Calculated properties

Crystal  Functional  Remark  κ_AF(300 K) [W/m·K]  Heat diffusivity at 300 K [mm²/s]
a-Te0.5Ge0.37Se0.13  r2SCAN+rVV10  a learned potential made the glass; this method failed its lab check; its conductivities tend to be low  0.142  0.113
a-Si-B (39 at.% B, balance Si, mass density 2.450 g cm⁻³)  r2SCAN+rVV10  a learned potential made the glass; this method failed its lab check; its conductivities tend to be low  0.754  0.375
a-Zr0.82Sc0.18O1.91  r2SCAN+rVV10  a learned potential made the glass; this method failed its lab check; its conductivities tend to be low  1.10  0.429
a-Se0.69Te0.24In0.07  r2SCAN+rVV10  a learned potential made the glass; this method failed its lab check; its conductivities tend to be low  0.138  0.109
amorphous silicon calcium oxynitride (Si0.69Ca0.31O0.644N0.697)  r2SCAN+rVV10  a learned potential made the glass; this method failed its lab check; its conductivities tend to be low  0.932  0.465
amorphous Hf57La43 oxynitride with 39% N  r2SCAN+rVV10  a learned potential made the glass; this method failed its lab check; its conductivities tend to be low  0.736  0.336
amorphous Ge45Sb11Se29Te15  r2SCAN+rVV10  a learned potential made the glass; this method failed its lab check; its conductivities tend to be low  0.184  0.130
a-Ta0.58Bi0.25Zn0.09Ti0.08O2.08  r2SCAN+rVV10  a learned potential made the glass; this method failed its lab check; its conductivities tend to be low  0.610  0.275
a-Li2O-GeO2 (molar ratio 5:95)  r2SCAN+rVV10  a learned potential made the glass; the cells have voids; this method failed its lab check; its conductivities tend to be low  0.573  0.303
a-La0.78Ta0.14Zr0.08O1.68  r2SCAN+rVV10  a learned potential made the glass; this method failed its lab check; its conductivities tend to be low  0.713  0.334
a-Hf0.62Si0.38Ox  r2SCAN+rVV10  a learned potential made the glass; this method failed its lab check; its conductivities tend to be low  0.669  0.294
a-Sn0.29Zn0.29In0.28Ge0.14O1.57  r2SCAN+rVV10  a learned potential made the glass; this method failed its lab check; its conductivities tend to be low  0.740  0.296
amorphous Ge20Te58Se22  r2SCAN+rVV10  a learned potential made the glass; this method failed its lab check; its conductivities tend to be low  0.123  0.105
a-Hf0.83Al0.17O1.92  r2SCAN+rVV10  a learned potential made the glass; this method failed its lab check; its conductivities tend to be low  0.870  0.338
amorphous As5Se50Te45  r2SCAN+rVV10  a learned potential made the glass; this method failed its lab check; its conductivities tend to be low  0.138  0.113
a-Zr0.54La0.38Ba0.08O1.73  r2SCAN+rVV10  a learned potential made the glass; this method failed its lab check; its conductivities tend to be low  0.778  0.349
a-CH (atomic ratio C:H = 51:49, mass density 2.213 g cm⁻³)  r2SCAN+rVV10  a learned potential made the glass; the glass is under strong stress; this method failed its lab check; its conductivities tend to be low  1.29  0.647
a-Hf0.8La0.2O1.9  r2SCAN+rVV10  a learned potential made the glass; this method failed its lab check; its conductivities tend to be low  0.796  0.329